Task: estimate the r2SCAN+rVV10 result for RhVS4 (Pc).
Answer: magnetic moment 0.00 μB/formula unit

Task: estimate the DFT-PBE result for TiCo2Zn (Fm-3m).
Answer: magnetic moment 0.00 μB/formula unit